Computed values

r2SCAN run on Sn2ZnLu (P4/nmm) finished: per-atom electron population of the occupied Lu(5d) states = 2.5, normalized first moment of the occupied Lu 5d projected density of states about EF = -2.66 eV, per-atom electron population of the occupied Lu(4f) states = 14, normalized first moment of the occupied Lu 4f projected density of states about EF = -5.34 eV, per-atom electron population of the occupied Zn(3d) states = 10, normalized first moment of the occupied Zn 3d projected density of states about EF = -7.82 eV
r2SCAN run on HfZrCoNi (F-43m) finished: per-atom electron population of the occupied Hf(5d) states = 3.1, normalized first moment of the occupied Hf 5d projected density of states about EF = -2.46 eV, per-atom electron population of the occupied Zr(4d) states = 3.2, normalized first moment of the occupied Zr 4d projected density of states about EF = -2.47 eV, per-atom electron population of the occupied Co(3d) states = 7.8, normalized first moment of the occupied Co 3d projected density of states about EF = -2.40 eV
r²SCAN+rVV10 run on CdZnAsI (R3m) finished: per-atom electron population of the occupied Cd(4d) states = 10, centre of gravity of the occupied Cd 4d states with respect to the top of the valence band = -9.42 eV, per-atom electron population of the occupied Zn(3d) states = 10, centre of gravity of the occupied Zn 3d states with respect to the top of the valence band = -6.97 eV, per-atom electron population of the occupied As(4s) states = 1.8, centre of gravity of the occupied As 4s states with respect to the top of the valence band = -10.74 eV
r2SCAN run on TaP2O7 (P21) finished: per-atom electron population of the occupied Ta(5d) states = 2.5, centre of gravity of the occupied Ta 5d states with respect to the top of the valence band = -5.69 eV, per-atom electron population of the occupied P(3p) states = 0.9, centre of gravity of the occupied P 3p states with respect to the top of the valence band = -9.27 eV, per-atom electron population of the occupied O(2p) states = 4.7, centre of gravity of the occupied O 2p states with respect to the top of the valence band = -6.96 eV
r2SCAN run on VZnEu2O2S2 (P3m1) finished: per-atom electron population of the occupied Eu(5d) states = 1.1, normalized first moment of the occupied Eu 5d projected density of states about EF = -4.95 eV, per-atom electron population of the occupied Eu(4f) states = 6.8, normalized first moment of the occupied Eu 4f projected density of states about EF = -0.41 eV, per-atom electron population of the occupied Zn(3d) states = 9.9, normalized first moment of the occupied Zn 3d projected density of states about EF = -8.67 eV
r²SCAN+rVV10 run on Cs2La2CeSe6 (C2/m) finished: per-atom electron population of the occupied Cs(5p) states = 6.0, centre of gravity of the occupied Cs 5p states with respect to the top of the valence band = -7.70 eV, per-atom electron population of the occupied La(5d) states = 1.7, per-atom electron population of the occupied La(4f) states = 0.2, centre of gravity of the occupied La 4f states with respect to the top of the valence band = -0.57 eV, per-atom electron population of the occupied Ce(5d) states = 2.1
r2SCAN run on ScCu8Ga3 (P3m1) finished: per-atom electron population of the occupied Ga(4p) states = 2.6, normalized first moment of the occupied Ga 4p projected density of states about EF = -3.78 eV
r2SCAN run on LaCo3Ga2 (P6/mmm) finished: per-atom electron population of the occupied Ga(4s) states = 1.2, normalized first moment of the occupied Ga 4s projected density of states about EF = -7.02 eV, per-atom electron population of the occupied Ga(4p) states = 2.4, normalized first moment of the occupied Ga 4p projected density of states about EF = -3.26 eV